triclinic AuPS$_4$ in P$\bar{1}$ by HSE06 with spin-orbit coupling → valley splitting of the valence edge in HSE06 0.000 meV, share of Rashba's pattern in the conduction edge's spins in HSE06 0.00 %, share of Rashba's pattern in the valence edge's spins in HSE06 0.00 %